DFT results

We ran r2SCAN on calcium nickel silicide (CaNi$_{4}$Si$_{2}$) in No. 140 and found that its Bader partial charge averaged over Ca sites is 1.36 e, its Bader partial charge averaged over Ni sites is -0.39 e and its Bader partial charge averaged over Si sites is 0.09 e.
When the Ca-Al compound Ca$_{13}$Al$_{14}$ in No. 12 is calculated with r2SCAN, the Bader partial charge averaged over Ca sites is 1.28 e and the Bader partial charge averaged over Al sites is -1.19 e.